formula, space group, method, result
ZnMgC, F-43m, DFT (PBEsol), volume of the conventional unit cell 143.6 Å³; number of formula units Z 4; volume per atom 11.97 Å³
TlAg3Mg4, P4/mmm, DFT (r2SCAN), volume of the conventional unit cell 155.8 Å³; number of formula units Z 1; volume per atom 19.48 Å³
Bi2PbO4, C2/m, DFT (PBEsol), volume of the conventional unit cell 253.8 Å³; number of formula units Z 2
LaHTeSe, Pm, rev-vdW-DF2, volume of the conventional unit cell 219.6 Å³; number of atoms in the cell 8
SnTiHf2S4Se4, C2/m, r²SCAN+D3(BJ), volume of the conventional unit cell 555.3 Å³; number of atoms in the cell 24
VLuO3 perovskite, -, DFT (r2SCAN), volume of the conventional unit cell 217.6 Å³; number of formula units Z 4; volume per atom 10.88 Å³
K2SbO3F, I4mm, DFT (PBEsol), volume of the conventional unit cell 210.9 Å³; number of atoms in the cell 14
Al2Ga2InBAs6, Cm, SOGGA11, volume of the conventional unit cell (Z = 2) 527.9 Å³
Fe2O4B, Pnma, DFT (r2SCAN), volume of the conventional unit cell 270.2 Å³; number of atoms in the cell 28
Sn2Al2Ba3, Immm, DFT (PBEsol), volume of the conventional unit cell (Z = 2) 482.9 Å³
Mn2Na2S3, P2_1/m, DFT (PBE), volume of the conventional unit cell 319.2 Å³; number of atoms in the cell 14; volume per atom 22.80 Å³
Ca3Zr2Ta2O12, P-1, DFT (r2SCAN), volume of the conventional unit cell (Z = 2) 493.6 Å³
Sc2CoRh, Fm-3m, DFT (r2SCAN), volume of the conventional unit cell (Z = 4) 257.9 Å³
Rh3Co4, I4/mmm, DFT (r2SCAN), volume of the conventional unit cell 172.8 Å³; number of atoms in the cell 14
KNa2Sb, Fm-3m, r²SCAN+rVV10, volume of the conventional unit cell (16 atoms) 449.1 Å³; volume per atom 28.07 Å³
Sc6Mg2N, Fm-3m, DFT (PBEsol), volume of the conventional unit cell (Z = 4) 740.8 Å³
MgTi2O5, C2/c, DFT (r2SCAN), volume of the conventional unit cell (Z = 4) 336.3 Å³
In2SSe2, Cm, PET-OMAD-S+D3(BJ) (machine-learned potential), volume of the conventional unit cell (Z = 2) 258.8 Å³; volume per atom 25.88 Å³
Al6CuIrTi, P4mm, DFT (r2SCAN), volume of the conventional unit cell 156.7 Å³; number of formula units Z 1
NbGa2O5, Cc, DFT (r2SCAN), volume of the conventional unit cell 754.6 Å³; number of formula units Z 8
VHf2ScC4, P2/m, DFT (PBEsol), volume of the conventional unit cell (8 atoms) 90.04 Å³; volume per atom 11.25 Å³
AgPd3Ba2Ge4, P-4m2, DFT (r2SCAN), volume of the conventional unit cell 215.2 Å³; number of atoms in the cell 10
Tl4SiS4, P2_1/c, r²SCAN+rVV10, volume of the conventional unit cell (Z = 4) 965.5 Å³
Al9Ga3SrO19, P6_3/mmc, DFT (r2SCAN), volume of the conventional unit cell (Z = 2) 605.4 Å³
zircon-type lutetium(III) phosphate, I4_1/amd, DFT (PBE), volume of the conventional unit cell (Z = 4) 282.9 Å³
L12 AuCu3, Pm-3m, DFT (PBEsol), volume of the conventional unit cell (4 atoms) 50.98 Å³
CoMgCu3O6, C2, DFT (r2SCAN), volume of the conventional unit cell 222.0 Å³; number of atoms in the cell 22
SrBa2TeO6, R-3, hybrid DFT (HSE06), volume of the conventional unit cell (hexagonal axes) 474.9 Å³; number of formula units Z 3
Bi7Hg4Sb, P3m1, DFT (PBEsol), volume of the conventional unit cell 362.4 Å³; number of atoms in the cell 12
zinc blende SiGe, F-43m, DFT (PBE), volume of the conventional unit cell (8 atoms) 175.3 Å³; volume per atom 21.91 Å³
RbIn3As2Te2, I-4m2, r²SCAN+rVV10, volume of the conventional unit cell (16 atoms) 522.1 Å³
WTiO4, P2/c, r²SCAN+U, volume of the conventional unit cell 146.6 Å³; number of atoms in the cell 12